Cu3(TeO3)2I2 [C2/m] | r²SCAN+rVV10 | modulus of the Cu atomic spin moment with SO coupling: 0.58 μB
Cs4Th3PuS8 [R-3m, no. 166] | r²SCAN+rVV10 | modulus of the Pu atomic spin moment with SO coupling: 4.87 μB
NaTlCu2F8 [I422, no. 97] | r2SCAN meta-GGA | modulus of the Cu atomic spin moment with SO coupling: 0.76 μB
V2WCr2 [Cmcm, no. 63] | r2SCAN meta-GGA | modulus of the W atomic spin moment with SO coupling: 0.24 μB | total spin magnetization with SOC: 0.44 μB per formula unit
LiPaSe2 [R-3m, no. 166] | r2SCAN meta-GGA | modulus of the Pa atomic spin moment with SO coupling: 1.16 μB
NiAuF6 [C2/c, no. 15] | r²SCAN+U | modulus of the Ni atomic spin moment with SO coupling: 1.66 μB | modulus of the Au atomic spin moment with SO coupling: 0.36 μB | total spin magnetization with SOC: 1.02 μB per formula unit
TlEu(SO4)2 [P2/c, no. 13] | r2SCAN meta-GGA | modulus of the Eu atomic spin moment with SO coupling: 5.96 μB | total spin magnetization with SOC: 5.98 μB per formula unit
Ba5Pt2O9(O2) [C2/c] | r2SCAN meta-GGA | modulus of the Pt atomic spin moment with SO coupling: 0.00 μB | modulus of the O atomic spin moment with SO coupling: 0.00 μB
Cs4Y3NpSe8 [R-3m] | r²SCAN+rVV10 | modulus of the Np atomic spin moment with SO coupling: 3.59 μB | total spin magnetization with SOC: 3.88 μB per formula unit
Y4CoAu [P-1, no. 2] | r2SCAN meta-GGA | modulus of the Y atomic spin moment with SO coupling: 0.15 μB | modulus of the Co atomic spin moment with SO coupling: 1.13 μB
LiTl2CrBr6 [P2_1/c, no. 14] | r²SCAN+U+rVV10 | modulus of the Cr atomic spin moment with SO coupling: 2.90 μB
K2PuSbTe4 [P2/m, no. 10] | r²SCAN+rVV10 | modulus of the Pu atomic spin moment with SO coupling: 4.77 μB | total spin magnetization with SOC: 4.86 μB per formula unit
LaNpF6 [Amm2, no. 38] | r²SCAN+U | modulus of the Np atomic spin moment with SO coupling: 3.39 μB | total spin magnetization with SOC: 3.88 μB per formula unit
LiCm(CO3)2 [C2/c] | r2SCAN meta-GGA | Cm spin moment magnitude (with SOC): 6.37 μB | total spin magnetization with SOC: 6.84 μB per formula unit
Pb2EuAl3O8 [Pn-3m, no. 224] | r2SCAN meta-GGA | modulus of the Eu atomic spin moment with SO coupling: 5.96 μB | total spin magnetization with SOC: 5.98 μB per formula unit
KCuHgF6 [P312] | r2SCAN meta-GGA | modulus of the Cu atomic spin moment with SO coupling: 1.21 μB | total spin magnetization with SOC: 2.00 μB per formula unit